Simulation summary

Compound & Space group & Method & Result \\
\hline
K$_4$ZnFe$_2$GeO$_8$ & P1 & r2SCAN meta-GGA & cell volume (Z = 1) 246.2 Å³ \\
GeO2 & C2/m & HSE06 hybrid DFT & cell volume 1574 Å³; number of atoms in the cell 72 \\